First-principles data

At the PET-OMat-S (machine-learned potential) level, hexagonal TaVN₂ in P6̄m2, no. 187 shows a cell volume V of 39.34 Å³ and a number of formula units Z of 1. According to DFT (r2SCAN), trigonal Co₃AlNi₂ in P3m1, no. 156 has a conventional cell volume (6 atoms) of 66.82 Å³. At the PET-OMAD-S (machine-learned potential) level, rhombohedral Sr₂AuN in R3̄m, no. 166 shows a conventional cell volume (hexagonal axes) of 279.8 Å³ and a number of atoms in the cell of 12. According to rSCAN, tetragonal ZrRu₄Zn₂Ge in P4/mmm, no. 123 has a unit cell volume (Z = 1) of 115.0 Å³.